Q: What does r²SCAN give for Zn$_2$Ti$_3$O$_8$ (C2/m)?
A: The Fröhlich coupling constant α for electrons is 3.24, the binding energy of the electron polaron is 237 meV, the m*$_{pol}$ (electron) is 3.4 m_e, the Fröhlich coupling constant α for holes is 3.49, the E$_{bind}$ of the hole polaron is 262 meV and the polaron mass for holes is 4.7 m_e.

Q: What does r²SCAN give for the Sc$_2$Cr$_4$Si$_5$(101) surface (Ibam) (top layer Si, then Sc)?
A: The surface formation energy is 1.7 J/m2.

Task: estimate the r²SCAN result for Ni$_4$Au$_2$Si$_7$ (C2/m).
Answer: PDOS(E$_F$) of nickel 3d orbitals per eV per atom of Ni 0.12, PDOS(E$_F$) of gold 5d orbitals per eV per atom of Au 0.045 and PDOS(E$_F$) of silicon 3p orbitals per eV per atom of Si 0.12

Q: What does r²SCAN give for a dilute Sn solute in Sc2RuAl3 (P63/mmc) (remark: it replaces Al)?
A: The heat of solution ΔH$_{sol}$ at the solubility limit is 0.62 eV and the ΔV on adding the solute is 6.2 Å³ per solute atom.

Q: What does PBEsol give for Sn$_4$Pb (P$\bar{3}$m1) (remark: without LO-TO splitting)?
A: The highest phonon wavenumber at q = 0 (without LO–TO splitting) is 102 cm⁻¹.

Task: estimate the r²SCAN result for VPbO$_2$ (R$\bar{3}$m).
Answer: frequency of the lowest Γ-point optical mode (negative values denote imaginary frequencies) 27.05 cm⁻¹

Task: estimate the r²SCAN result for Ag16Mg7BeGe8O32 (I-4) (no spin).
Answer: density 5.78 g/cm³ and E$_{coh}$ per atom 4.33 eV/atom

Q: What does r²SCAN give for SrCuAu2 (R-3m)?
A: The ω$_p$ is 4.87 eV, the r.m.s. Fermi speed is 9.17 ×10⁵ m/s, the ρ$_0$ × λ is 19.8 ×10⁻¹⁶ Ω m², the lowest free-carrier plasma energy is 2.78 eV, the maximum plasma energy ħω_p is 5.63 eV and the resistivity–mean free path product along the best axis is 15.5 ×10⁻¹⁶ Ω m².

Q: What does r2SCAN+rVV10 give for SnAtCl (Pnma)?
A: The EFG tensor eigenvalue V$_{zz}$ for Sn is -7.44 ×10²¹ V/m², the EFG asymmetry parameter η at the Sn site is 0.72, the EFG tensor eigenvalue V$_{zz}$ for At is -71.4 ×10²¹ V/m², the EFG asymmetry parameter η at the At site is 0.07, the EFG tensor eigenvalue V$_{zz}$ for Cl is 7.67 ×10²¹ V/m² and the EFG asymmetry parameter η at the Cl site is 0.06.

Task: estimate the r2SCAN+U result for NiMn$_2$Ti$_3$(PO$_4$)$_6$ (R3).
Answer: on-site magnetic moment m_Ni 1.74 μB

Q: What does r2SCAN+rVV10 give for niobium oxytrifluoride (Cmcm) (at 300 K)?
A: The third-order force as a percentage of the second-order force for classical thermal displacements is 16, the percent 4-phonon contribution to τ⁻¹ of heat-carrying phonons is 21 and the percentage contribution of tunneling to thermal conductivity is 13.

Q: What does r²SCAN give for EuZnPH (P63mc)?
A: The Im ε$_{inter}$ at ħω = 0.5 eV is 11, the Im ε$_{inter}$ at ħω = 0.75 eV is 8.7, the Im ε$_{inter}$ at ħω = 1 eV is 5.8, the Im ε$_{inter}$ at ħω = 1.25 eV is 4.2, the Im ε$_{inter}$ at ħω = 1.5 eV is 3.5 and the Im ε$_{inter}$ at ħω = 2 eV is 2.0.

Task: estimate the r2SCAN+rVV10 result for C$_4$H$_2$O$_4$N$_2$ (P2$_1$/c).
Answer: energy offset between the first and second valence bands 0.00 eV

Task: estimate the MACE-MPA-0 (machine-learned potential) result for AgNiIn$_2$ (P$\bar{6}$m2).
Answer: mean atomic volume 19 Å^3/atom

Task: estimate the r²SCAN result for Na$_2$GeS$_3$ (P2$_1$/c).
Answer: per-atom electron population of the occupied Ge(4s) states 1.2, Ge 4s-band center vs. VBM (occupied states) -9.71 eV, per-atom electron population of the occupied Ge(4p) states 2.2, per-atom electron population of the occupied S(3p) states 4.8 and S 3p-band center vs. VBM (occupied states) -1.64 eV

Task: estimate the r²SCAN result for La$_2$CuSi$_2$ (C2/m).
Answer: elastic constant C$_{46}$ -7.2 GPa